With r²SCAN, we obtain for Bi1 O4 Sc4 Si2 (I4/mmm, no. 139) a conventional cell volume of 351.8 Å³ and a number of formula units Z of 2.

With PBEsol, we obtain for Ge1 Hg1 O3 (R-3c, no. 167) a conventional cell volume (hexagonal axes) of 322.9 Å³ and a number of atoms in the cell of 30.

With HSE06, we obtain for Mn2SnGe (I4mm) a conventional cell volume (8 atoms) of 117.9 Å³ and a volume per atom of 14.74 Å³.

Calculations on Fe1 Nb1 Sb1 (F-43m, no. 216) with PBE yield a conventional cell volume (Z = 4) of 211.4 Å³.

With MACE-MPA-0 (machine-learned potential), we obtain for monoclinic YHO2 a conventional cell volume (8 atoms) of 90.86 Å³.

Calculations on Co1 Pd11 Si6 (Amm2, no. 38) with r²SCAN yield a conventional cell volume of 502.6 Å³ and a number of atoms in the cell of 36.

With r²SCAN, we obtain for Ba1 Fe2 O8 P2 (P-1, no. 2) a conventional cell volume (13 atoms) of 159.4 Å³ and a volume per atom of 12.26 Å³.

With r²SCAN, we obtain for Ni2GaAl (P4/mmm) a conventional cell volume of 47.28 Å³ and a number of atoms in the cell of 4.

Calculations on Cs2 Hf1 Pb1 Se4 (P2/m, no. 10) with SCAN+rVV10 yield a conventional cell volume (Z = 1) of 253.4 Å³.

Calculations on Cu1 Gd3 Si2 (Pnma, no. 62) with PBE+U yield a conventional cell volume of 552.7 Å³ and a number of atoms in the cell of 24.

With GFN1-xTB (tight binding), we obtain for W2SSe3 (P3m1) a conventional cell volume of 109.9 Å³ and a number of formula units Z of 1.

With PBEsol, we obtain for AgCu2PbSe4 (I-42m) a conventional cell volume (Z = 2) of 383.8 Å³.

Calculations on B2 ScRu with PBEsol yield a conventional cell volume (2 atoms) of 31.84 Å³.

With r2SCAN+rVV10, we obtain for PuICl (P3m1) a conventional cell volume (3 atoms) of 98.40 Å³.

With r²SCAN, we obtain for La1 O1 Se1 (I4/mmm, no. 139) a conventional cell volume of 267.6 Å³, a number of formula units Z of 4 and a volume per atom of 22.30 Å³.

With PBE, we obtain for Au4 Cd1 K2 S4 (Ibam, no. 72) a conventional cell volume (Z = 4) of 1146 Å³ and a volume per atom of 26.05 Å³.

Calculations on Co1 Fe2 Ni1 (Pmma, no. 51) with PET-OMat-S (machine-learned potential) (remark: doubtful: it relaxed to a cell whose proportions differ from the given one's by over 8%) yield a conventional cell volume of 182.2 Å³, a number of atoms in the cell of 16 and a volume per atom of 11.39 Å³.

With r2SCAN+rVV10, we obtain for Os2 P7 Sb1 (P1, no. 1) a conventional cell volume of 173.6 Å³ and a number of formula units Z of 1.

Calculations on O2 Si1 (P21/c, no. 14) with non-SCC DFTB (tight binding) yield a conventional cell volume (72 atoms) of 1097 Å³.

With HSEsol, we obtain for Li1 N1 O3 (R-3c, no. 167) a conventional cell volume (hexagonal axes) of 278.2 Å³ and a number of formula units Z of 6.

With LDA, we obtain for Ga1 Ir2 U2 (P4/mbm, no. 127) (remark: doubtful) a conventional cell volume of 187.7 Å³ and a number of formula units Z of 2.

Calculations on Hf2 Ni1 Zn3 (P63/mmc, no. 194) with PBE yield a conventional cell volume (Z = 4) of 389.3 Å³ and a volume per atom of 16.22 Å³.

With r²SCAN, we obtain for Ce4 N5 Na1 (C2/m, no. 12) a conventional cell volume of 323.0 Å³, a number of atoms in the cell of 20 and a volume per atom of 16.15 Å³.

Calculations on Ga4NAs3 (Amm2) with PBEsol yield a conventional cell volume of 312.2 Å³ and a number of formula units Z of 2.

Calculations on Cd5 Cs1 Tl4 (P6mm, no. 183) with LDA yield a conventional cell volume (Z = 1) of 285.5 Å³.

With r²SCAN, we obtain for Nb1 Ta2 (Fd-3m, no. 227) a conventional cell volume (24 atoms) of 451.6 Å³ and a volume per atom of 18.82 Å³.

Calculations on Cd5 Mg2 S5 Se2 (R3m, no. 160) with PET-OMAD-S (machine-learned potential) yield a conventional cell volume (hexagonal axes) of 833.2 Å³ and a number of formula units Z of 3.

With PET-OMat-S (machine-learned potential), we obtain for ScNbSi4 (F222) a conventional cell volume (Z = 4) of 372.4 Å³ and a volume per atom of 15.52 Å³.

With PBEsol, we obtain for Cd1 Hg1 S2 (I-42d, no. 122) a conventional cell volume of 400.3 Å³ and a number of formula units Z of 4.

Calculations on Hf2 Se6 Ta1 (P-3m1, no. 164) with rev-vdW-DF2 yield a conventional cell volume (Z = 1) of 213.7 Å³.

Calculations on wurtzite AlP (P63mc) with SevenNet-l3i5+D3(BJ) (machine-learned potential) yield a conventional cell volume of 81.07 Å³ and a number of atoms in the cell of 4.

Calculations on B2 V3 (P4/mbm, no. 127) with PBEsol yield a conventional cell volume of 96.88 Å³, a number of atoms in the cell of 10 and a volume per atom of 9.688 Å³.